Calculated properties

Formula & Symmetry & Case & Functional & Result \\
\hline
ordered Hf0.5Zr0.5O2 & Pc & tantalum–yttrium complex (Ta_Hf–Y_Hf), compositionally ordered alloy & r²SCAN & trap level Et − Ev (+/0) -0.13 eV; trap level Et − Ev (0/−) 4.11 eV \\
(10-10) Au2In2Sn surface & P-3m1 & 11.9-Å-thick slab & r²SCAN & mean NN distance 2.770 Å; z_max − z_min of the slab's atomic positions 10.74 Å; shortest interatomic distance 2.696 Å \\
AsBa4Cu2P & P2/m & - & PET-MAD-S 1.6 (machine-learned potential) & wavenumber of the lowest-lying optical phonon at the Brillouin zone centre (negative if imaginary) 32.67 cm⁻¹; Tr(κL)/3 at 300 K 1.378 W/(m K); average lattice thermal conductivity of the isotopically pure crystal at 300 K 1.384 W/(m K) \\
HfO2(010) (Pbca)/pyroxene-type BiGaO3(001) stack & - & - & r2SCAN+rVV10 with HSE06 band edges & valence-band edge of the film above that of the substrate -2.16 eV; conduction-band edge of the film above that of the substrate 0.91 eV \\
Ag3Br2Cl2 & P-1 & - & r2SCAN+rVV10 & real part ε1 of the complex permittivity for 633 nm light 1.1; dielectric loss factor ε″ at 633 nm wavelength 0.34 \\
Cs2F12KMo3 & R-3m & - & r2SCAN+U & electron density-of-states effective mass 1.4 m_e; CB effective density of states at 300 K 4.2e+19 cm^-3; energy of the next same-spin conduction band above the lowest conduction band 0.60 eV; ΔE from CBM to opposite-spin CBM 0.11 eV; hole effective mass 4.5 m_e; hole density-of-states effective mass 6.7 m_e \\
Co(C2H8N2)(C2O4) & P-1 & - & r2SCAN+rVV10 & net magnetic moment μ 0.00 μB per atom \\
SrTa2O6 & P-31m & - & r²SCAN & principal EFG component Vzz at the Sr site -1.50 ×10²¹ V/m²; EFG asymmetry parameter η at the Sr site 0.00; absolute value of eQV_zz/h at the strontium nucleus 11.1 MHz; highest ν_NQR(Sr) 1.85 MHz; principal EFG component Vzz at the Ta site 3.20 ×10²¹ V/m²; EFG asymmetry parameter η at the Ta site 0.00 \\